First-principles data

At the r2SCAN meta-GGA level, Li₂IrTeSe₅ (space group P1̄) shows a volume of the unit cell (Z = 2) of 405.0 Å³.
According to HSE06 hybrid DFT, CaAs₂O₆ (space group P3̄1m) has a volume of the unit cell of 103.2 Å³ and a number of atoms in the cell of 9.
At the r2SCAN+D3(BJ) level, BaLi₄P₂ (space group Cmmm) shows a volume of the unit cell of 285.3 Å³ and a number of formula units Z of 2.
At the r2SCAN meta-GGA level, Sc₂AlN₃ (space group Immm) shows a volume of the unit cell of 125.1 Å³ and a number of atoms in the cell of 12.